S on O's site in amorphous Y2O3 (mean over sites) was studied in HSE06 (remark: this method failed its lab check; a learned potential made the glass), where its U_eff (q = +1) equals -1.46 eV.
Within HSE06, a Cl interstitial in N₄₀O₂₀Si₄₀ glass (arithmetic mean over sites) (remark: this method failed its lab check in oxides; a learned potential made the glass) is found to have a U_eff (q = 0) of -0.21 eV.
Electrons trapped by the film itself in amorphous Zr2Al2O7 (mean over sites) was studied in HSE06 (remark: this method failed its lab check; a learned potential made the glass), where its U_eff (q = -1) equals 0.20 eV.
A Nb-on-Ga substitution in Ga₄₀O₆₀ glass (arithmetic mean over sites) was studied in HSE06 (remark: this method failed its lab check; a learned potential made the glass; only 2 of 6 sites gave a value), where its U_eff (q = 0) equals 0.79 eV.
Within HSE06, a N interstitial in Al₂₅O₆₂.₅Si₁₂.₅ glass (arithmetic mean over sites) (remark: this method failed its lab check; a learned potential made the glass; HSE06 spreads holes too much in silica) is found to have a U_eff (q = 0) of 1.14 eV and a U_eff (q = -1) of 0.40 eV.
Within HSE06, a Fe-on-Al substitution in Al₂₀La₂₀O₆₀ glass (arithmetic mean over sites) (remark: this method failed its lab check; a learned potential made the glass) is found to have a U_eff (q = 0) of 2.39 eV and a U_eff (q = -1) of 1.54 eV.
The Re_In defect in O-In-Ga-Zn glass (14.3 at.% In, 14.3 at.% Ga and 14.3 at.% Zn, balance O) (mean over sites) was studied in HSE06 (remark: this method failed its lab check; a learned potential made the glass; only 1 of 6 sites gave a value), where its U_eff (q = 0) equals -0.40 eV.
A Sb-on-Hf substitution in Al₂₅Hf₁₂.₅O₆₂.₅ glass (arithmetic mean over sites) was studied in HSE06 (remark: this method failed its lab check; a learned potential made the glass), where its U_eff (q = 0) equals -0.63 eV.